Computed values

h-BN (P63/mmc), Al on B's site next to B on N's site / DFT (r2SCAN) (remark: B_N(+1) may not be converged) / complex binding energy (Al$_\text{B}^{0}$ + B$_\text{N}^{+}$ → (Al$_\text{B}$-B$_\text{N}$)$^{+}$, positive means attraction) 1.77 eV
Fe3 O14 P4 Pb1 (P2$_{1}$/c) / r2SCAN+U and HSE06 / static dielectric constant 12
C$_{5}$H$_{9}$N$_{5}$S (P2$_{1}$/c) / r2SCAN+rVV10 / energy separation ΔE to the next valence band 0.00 eV
In2 Rh1 Y1 (Cmcm), biaxially strained by +1.6% in the (100) plane, cell otherwise fixed / DFT (PBEsol) / lowest optical phonon frequency at Γ (imaginary shown as negative) 77.65 1/cm
Br8 K3 Mn2 (R$\bar{3}$m) / r2SCAN+U+rVV10 / V$_{zz}$(Mn) -2.54 ×10²¹ V/m² / asymmetry parameter of the electric field gradient at Mn 0.00 / absolute value of the nuclear quadrupole coupling constant of manganese 20.2 MHz / highest nuclear quadrupole resonance frequency of manganese 6.07 MHz
C2 Ga1 Ni1 V4 (P$\bar{6}$m2) / rSCAN / computed E$_{gap}$ 0.0 eV
Sr2MgZnBi4 (I-4m2) / r2SCAN+rVV10 / real part of the relative permittivity at 633 nm 10 / imaginary part of the relative permittivity at 633 nm 5.4
Ag5 F7 (P$\bar{1}$) / DFT (r2SCAN) / formation energy -1.2 eV per atom
Hg1 Se3 Te3 Zn5 (P3m1) / hybrid DFT (HSE06) / computed E$_{g}$ (direct) 1.283 eV
Al1 In2 Ir2 Pd1 Zr3 (Amm2) / DFT (r2SCAN) / average Bader charge of Zr 1.65 e / average Bader charge of Ir -2.32 e / average Bader charge of Pd -1.81 e / average Bader charge of In -0.04 e / average Bader charge of Al 1.57 e
H6 Hf1 K2 (P$\bar{6}$2m), +1% biaxial strain parallel to (0001) / DFT (r2SCAN) / strain-induced change in total energy 0.722 meV atom⁻¹ / mean in-plane stress (negative in compression) 0.906 GPa
K3 O7 Pu1 Si2 (Cmcm) / hybrid DFT (HSE06) / computed E$_{g}$^dir 2.82 eV
AcRuO4Cl (C2/m) / DFT (r2SCAN) / average Bader charge of Ac 2.39 e / average Bader charge of Ru 2.17 e / average Bader charge of Cl -0.76 e / average Bader charge of O -0.95 e
Al1 Au5 Cd1 (P4/mmm) / DFT (PBEsol) / lowest optical phonon frequency at Γ (imaginary shown as negative) 57.95 1/cm / phonon-limited in-plane resistivity ρ$_{ab}$ at room temperature 9.041 micro-ohm cm / phonon-induced electrical resistivity in the c direction at room temperature 8.093 micro-ohm cm / electron-phonon coupling parameter 0.420 / electron mean free path λ (300 K) 11.90 nm
YFeRhSi2 (I-4m2) / DFT (r2SCAN) / V$_{zz}$(Si) 1.88 ×10²¹ V/m² / asymmetry parameter of the electric field gradient at Si 0.45
Nb1 V2 (Fd$\bar{3}$m), spin-orbit: if heavy / isotropic Eliashberg theory in r2SCAN / isotropic Eliashberg T$_{c}$ (r2SCAN, SOC-corrected where applicable) 17.5 K
C$_{20}$H$_{11}$N$_{3}$ (P$\bar{1}$) / r2SCAN with spin–orbit coupling / magnitude of the valence-band spin splitting 0.00 meV / valence-band spin-splitting constant 0.00 eV Å / spin splitting of the conduction band 0.00 meV / conduction band spin splitting parameter α$_{c}$ 0.00 eV Å
Gd2Cu2O2TeS (P4mm) / DFT (r2SCAN) / average electron effective mass 0.48 mₑ
Co7 Ni2 Zr3 (R$\bar{3}$m) / DFT (r2SCAN) / ħω_p 2.91 eV / rms Fermi velocity ⟨v_F²⟩^(1/2) 2.88 ×10⁵ m/s / figure of merit ρ$_{0λ}$ 18.2 ×10⁻¹⁶ Ω m² / minimum plasma frequency 2.82 eV / maximum plasma frequency 2.96 eV / resistivity–mean free path product along the best axis 16.6 ×10⁻¹⁶ Ω m²
C20H20MnN2O8 (P-1) / r2SCAN+rVV10 / formation energy -0.4 eV per atom
Co8 Rh3 (C2/m) / DFT (PBEsol) / mean atomic volume 11 A^3/atom
orthorhombic WF$_{6}$ / r2SCAN+rVV10 / hole effective mass along b 7.8 mₑ / hole effective mass along [001] 19 mₑ / hole effective mass along the a axis 23 mₑ
Ti2VSi2 (P4/mbm), (100) surface, 6.4 Å film / vdW-DF2 (remark: doubtful) / work function 4.4 eV
cubic Si (111) with a tetragonal CsN$_{3}$ (110) overlayer, coincidence cell 2 / r2SCAN+rVV10 with HSE06 band edges / valence band offset E$_{v}$(film) − E$_{v}$(substrate) -0.127 eV / conduction band offset E$_{c}$(film) − E$_{c}$(substrate) 4.16 eV
cubic diamond (C), interstitial tungsten (W$_\text{i}$) / r2SCAN with HSE06 band edges / number of unpaired electrons (q = +2) 0.00 / number of unpaired electrons (q = 0) 0.00 / number of unpaired electrons (q = -1) 1 / number of unpaired electrons (q = -2) 0.00
Ba1 La2 (I4/mmm) / DFT (r2SCAN) / calculated density 5.18 g cm⁻³
F8 Np2 Rb1 (C2/m) / DFT (r2SCAN) / saturation magnetic polarisation J$_{s}$ 0.47 T / spin polarisation P(E$_{F}$) 100 %
B1 Ba1 F2 Ga1 O3 (P6$_{3}$/m), holes / r2SCAN with spin–orbit coupling / max. power factor/τ (T = 300 K) 23 ×10¹⁰ W/(m K² s) / max. power factor/τ (T = 600 K) 29 ×10¹⁰ W/(m K² s) / max. power factor/τ (T = 900 K) 29 ×10¹⁰ W/(m K² s)
C2 Ce1 Pa1 (R$\bar{3}$m) / hybrid DFT (HSE06) (remark: the magnetic order is undecided) / maximum local magnetic moment 0.93 μ_B / saturation magnetic polarisation J$_{s}$ 0.17 T / ferromagnetic stabilization energy relative to the lowest competing magnetic order 1 meV per magnetic atom
Ag3 As2 K3 (R$\bar{3}$m), carbon dopant on an arsenic site (C$_\text{As}$) / r2SCAN+rVV10 with HSE06 band edges / E(+/0) - E$_{VBM}$ 0.31 eV / E$_{CBM}$ - E(+/0) 1.33 eV / E(0/-) - E$_{VBM}$ 1.04 eV / E$_{CBM}$ - E(0/-) 0.59 eV
Cd2 Hg1 Se1 Te2 (Cm), neutral cadmium-on-mercury antisite (Cd$_\text{Hg}$), 36-atom supercell, elemental reference states / DFT (PBEsol) / defect formation energy -0.6 eV
A-site-ordered perovskite HoCu₃Fe₄O₁₂ (Im-3, cubic) / r2SCAN+U / shortest Cu–O distance 1.86 Å / shortest Fe–O distance 1.99 Å / shortest Ho–O distance 2.57 Å